With r²SCAN, we obtain for RaLa2PdO5 [P4/mbm] an energy offset between the first and second valence bands of 0.00 eV. Calculations on the F_Te defect in Mg3Te2Se [Cc] (on the 4a site, fractional coordinates 0.39, 0.08, 0.14) with HSE06 (remark: further charges may be stable) yield a transition level ε(+/−) measured from the VBM of 2.49 eV and a transition level ε(+/−) measured down from the CBM of 0.71 eV. With HSE06, we obtain for the C_O defect in amorphous lanthanum-hafnium-oxygen (18.2 at.% La, 18.2 at.% Hf and 63.6 at.% O) (arithmetic mean over sites) (remark: this method missed its lab check; a learned potential made the glass) an E_vert(0→+1) referenced to the valence band maximum of 2.07 eV, an E_CBM − ε_vert(0→+1) of 3.26 eV, an E_vert(-1→0) referenced to the valence band maximum of 1.85 eV, an E_CBM − ε_vert(-1→0) of 3.48 eV, an E_vert(-1→-2) referenced to the valence band maximum of 4.36 eV and an E_CBM − ε_vert(-1→-2) of 0.97 eV. Calculations on an O_N-Li_Ga pair in wurtzite GaN [P63mc] with HSE06 (remark: shallow levels aren't counted) yield a highest stable charge state of 1 e and a most negative stable charge state of -1 e. With r²SCAN+rVV10, we obtain for C6H4N2S2 [P21/c] a n(C 2p) per atom summed over filled states of 2.7, a normalized first moment of the occupied C 2p projected density of states about the VBM of -5.20 eV, a n(H 1s) per atom summed over filled states of 0.7, a normalized first moment of the occupied H 1s projected density of states about the VBM of -6.66 eV, a n(N 2p) per atom summed over filled states of 3.5 and a normalized first moment of the occupied N 2p projected density of states about the VBM of -3.69 eV. Calculations on V5S6 [P-31c] with r²SCAN yield a magnetic moment per atom of 0.18 μB/atom. Calculations on TaRb3Te2Se2 [Fmm2] with r²SCAN+rVV10 shifted to the HSE06 gap yield a computed onset–gap separation (E_onset − E_gap) of 0.03 eV, a direct absorption edge (α = 10 μm⁻¹) of 2.86 eV, a direct optical absorption coefficient α at λ = 589 nm of 0.00 per μm and a photovoltaic efficiency limit of a 0.5 μm film from direct optical transitions of 13.5 %. With r²SCAN, we obtain for SnNi2Zr2 [Cmmm] (remark: without LO-TO splitting) a top zone-centre optical mode of 251 1/cm.